Computed values

PBE0 run on cassiterite (tin dioxide), vacancy–aluminum defect pair (VO–AlSn) (remark: at or just beyond a band edge in HSE06) finished: charge-state transition level (+/0) referenced to the VBM = 3.30 eV, charge-state transition level (+/0) under the CBM = 0.25 eV